Crystal	Symmetry	Case	Functional	Remark	Result
SiO(O2)	C2/c	-	r2SCAN	-	shear modulus 28 GPa; Young's modulus 71 GPa
CaAg2Zn9	R-3m	-	r2SCAN	-	nearest neighbours (Zn–Zn) 2.50 Å; nearest neighbours (Ag–Zn) 2.90 Å; nearest neighbours (Ca–Zn) 2.97 Å
HoCoSi	Pnma	-	r2SCAN	4f moments left out	log moment slope with log volume 4.08; hydrostatic bulk modulus 99.4 GPa
PtPd	P-6m2	(11-20) slab, thickness t = 4.1 Å	HLE17	-	work function 5.47 eV
CaCu3Si2	P6/mmm	-	r2SCAN	-	bulk modulus 103 GPa
ZnHgSe2	Cm	+2% uniaxial strain along [001], other dimensions held	Stillinger-Weber (force field)	-	lowest optical phonon at the zone centre (negative if imaginary) 51.74 cm⁻¹
BaB2S4	P21/c	-	r2SCAN	-	field gradient Vzz (Ba) -5.69 ×10²¹ V/m²; field gradient's asymmetry (Ba) 0.78; quadrupole coupling size (Ba) 32.5 MHz; highest NQR line (Ba) 17.8 MHz
Mn4FeSn3	P-31m	-	r2SCAN	-	energy of the cheapest swap of two unlike atoms 0.15 eV
HfZrSbP	P63mc	-	r2SCAN	-	unscreened plasma energy of free electrons 2.55 eV; least unscreened plasma energy over polarisations 2.31 eV; lowest plasmon 18.43 eV; sunlight absorbed by an opaque piece 48 %; daylight through a 10 nm film 29 %; width of hyperbolic range 0.00 eV
In4Sb3Bi	Amm2	-	SOGGA	-	lowest optical phonon at the zone centre (negative if imaginary) 27.22 cm⁻¹
HfCrAl5	P4/mmm	-	r2SCAN + spin-orbit coupling	-	orbital moments (spins along c, Hf) -0.005 μB
niobium-tin/aluminum nitride (000-1) Schottky contact	-	-	r2SCAN with HSE06 band edges	this method failed its lab check	electron barrier 1.93 eV; hole barrier 3.67 eV